Computed values

Calculations on TaSiB2 [R-3m] (in the TaSiC2 lattice) with PET-MAD-S 1.6 (machine-learned potential) (remark: without LO-TO splitting) yield a top optical phonon of 776 cm⁻¹.
With GLLB-SC, we obtain for LiI [Fm-3m] a calculated band gap of 7.05 eV. Experiment gives LiI (Fm-3m) a band gap of 6.1 eV (rock salt, mostly low-temperature values).
Calculations on RhAl2 [Fm-3m] with r²SCAN yield an energy of formation of -0.72 eV per atom.
Calculations on a CSi3(11-20) slab [R3m] (slab thickness = 4.9 Å) with Tersoff (force field) yield a surface energy of 1.07 J/m².